r2SCAN+rVV10 predicts that AgAuBi2S4 (C2/c) has a mass density of 7.61 g/cc, an E_compound − E_competing phases of 26 meV/atom and an atomization energy per atom of 3.34 eV atom⁻¹.
r2SCAN predicts that IrLi3Pd (R-3m) has a mass density of 7.81 g/cc, an E_compound − E_competing phases of 72 meV/atom, an atomization energy per atom of 3.46 eV atom⁻¹ and a DOS at the Fermi level of 0.27 per eV per atom.
PBEsol predicts that Ba3Al2Si2 (Immm) has a mass density of 4.11 g/cc and a DOS at the Fermi level of 0.58 per eV per atom.
r2SCAN+rVV10 gives rhombohedral double perovskite Ba2BiO6Ta a mass density of 8.09 g/cc, an E_compound − E_competing phases of 6 meV/atom and an atomization energy per atom of 6.08 eV atom⁻¹.
r2SCAN+rVV10 gives B2SeS2 (Cm) a mass density of 2.19 g/cc, an E_compound − E_competing phases of 27 meV/atom and an atomization energy per atom of 4.66 eV atom⁻¹.
r2SCAN+rVV10 predicts that BaZrN2 (P4/nmm) has a mass density of 5.89 g/cc, an E_compound − E_competing phases of -135 meV/atom and an atomization energy per atom of 6.05 eV atom⁻¹.
PBE gives LiO4Os (I-4) a mass density of 2.83 g/cc, an E_compound − E_competing phases of 24 meV/atom, an atomization energy per atom of 5.04 eV atom⁻¹ and a DOS at the Fermi level of 0.96 per eV per atom.
r2SCAN gives AsIn2Y5 (Amm2) a mass density of 5.62 g/cc, an E_compound − E_competing phases of 48 meV/atom, an atomization energy per atom of 4.31 eV atom⁻¹ and a DOS at the Fermi level of 0.56 per eV per atom.
r2SCAN gives BiF5Rb2 (P4/mmm) a mass density of 4.07 g/cc and an atomization energy per atom of 3.70 eV atom⁻¹.
r2SCAN+U gives nickel selenate (NiSeO4) (Cmcm) a mass density of 4.77 g/cc and an E_compound − E_competing phases of -79 meV/atom. In experiments on it, the density is 4.808 g/cm³ (NiSO4 type, 298 K, X-ray density, X-ray powder diffraction).
r2SCAN gives FLi5Mg3MoO8 (R3) a mass density of 3.56 g/cc, an E_compound − E_competing phases of 54 meV/atom and an atomization energy per atom of 4.91 eV atom⁻¹.
PBE gives CeFe5P3 (Cmcm) a mass density of 7.14 g/cc, an atomization energy per atom of 5.08 eV atom⁻¹ and a DOS at the Fermi level of 0.86 per eV per atom.
PBE gives CCr3N2 (R-3m) a mass density of 6.68 g/cc, an E_compound − E_competing phases of 55 meV/atom, an atomization energy per atom of 5.46 eV atom⁻¹ and a DOS at the Fermi level of 0.70 per eV per atom.
r2SCAN gives LaNiSb (P6_3/mmc) a mass density of 7.42 g/cc, an E_compound − E_competing phases of 55 meV/atom, an atomization energy per atom of 4.68 eV atom⁻¹ and a DOS at the Fermi level of 0.34 per eV per atom.
r2SCAN predicts that Tc3Ti (Fm-3m) has a mass density of 9.77 g/cc, an atomization energy per atom of 6.13 eV atom⁻¹ and a DOS at the Fermi level of 0.70 per eV per atom.
r2SCAN gives Ge2NpPt2 (P2_1/c) a mass density of 13.55 g/cc, an E_compound − E_competing phases of -77 meV/atom, an atomization energy per atom of 5.56 eV atom⁻¹ and a DOS at the Fermi level of 0.38 per eV per atom.
r2SCAN predicts that AsK (P2_12_12_1) has a mass density of 3.02 g/cc, an E_compound − E_competing phases of -24 meV/atom and an atomization energy per atom of 2.45 eV atom⁻¹.
r2SCAN+U gives FeLi2O8S2 (P-3) a mass density of 2.89 g/cc and an E_compound − E_competing phases of 18 meV/atom.
r2SCAN predicts that BF6K2Na (Fm-3m) has a mass density of 3.18 g/cc, an E_compound − E_competing phases of 279 meV/atom and an atomization energy per atom of 4.27 eV atom⁻¹.
r2SCAN gives Cs5MnO4 (P-1) a mass density of 4.79 g/cc and an atomization energy per atom of 3.24 eV atom⁻¹.
r2SCAN+rVV10 predicts that K2PtAt6 (I4/mmm) has a mass density of 7.00 g/cc and an E_compound − E_competing phases of 28 meV/atom.
r2SCAN predicts that BLi2 (Cmcm) has a mass density of 1.00 g/cc, an E_compound − E_competing phases of 38 meV/atom, an atomization energy per atom of 3.24 eV atom⁻¹ and a DOS at the Fermi level of 0.27 per eV per atom.
r2SCAN+U+rVV10 predicts that Cl6FeK2Li (P2_1/c) has a mass density of 2.51 g/cc and an E_compound − E_competing phases of 37 meV/atom.
PBE predicts that C14 Laves phase DyMg2 (P6_3/mmc) has a mass density of 4.51 g/cc, an E_compound − E_competing phases of 6 meV/atom and a DOS at the Fermi level of 1.15 per eV per atom.
r2SCAN predicts that CuS2 (P42/mnm) has a mass density of 3.16 g/cc, an E_compound − E_competing phases of 62 meV/atom, an atomization energy per atom of 3.40 eV atom⁻¹ and a DOS at the Fermi level of 0.14 per eV per atom. When CuS2 (pyrite type, Pa-3) is measured, the density is 4.24 g/cm³.
r2SCAN predicts that Hg2Sr (I4/mmm) has a mass density of 9.61 g/cc, an E_compound − E_competing phases of 49 meV/atom, an atomization energy per atom of 1.42 eV atom⁻¹ and a DOS at the Fermi level of 0.30 per eV per atom.
r2SCAN gives H2InO4Rh (R-3m) a mass density of 5.95 g/cc and an atomization energy per atom of 4.21 eV atom⁻¹.
r2SCAN+rVV10 gives Al2Se6SiSn (P1) a mass density of 4.18 g/cc, an E_compound − E_competing phases of 22 meV/atom and an atomization energy per atom of 3.93 eV atom⁻¹.
r2SCAN+U predicts that MnO4Pd3 (Pm-3n) has a mass density of 7.80 g/cc and an E_compound − E_competing phases of 101 meV/atom.
r2SCAN gives ThMg (Pm-3m) a mass density of 7.45 g/cc, an E_compound − E_competing phases of 100 meV/atom, an atomization energy per atom of 3.73 eV atom⁻¹ and a DOS at the Fermi level of 0.74 per eV per atom.
r2SCAN+rVV10 predicts that BrF5Mo2 (Cm) has a mass density of 4.50 g/cc, an E_compound − E_competing phases of 42 meV/atom and an atomization energy per atom of 4.50 eV atom⁻¹.
r2SCAN predicts that RbBi2F7 (Cmmm) has a mass density of 5.54 g/cc and an atomization energy per atom of 3.83 eV atom⁻¹.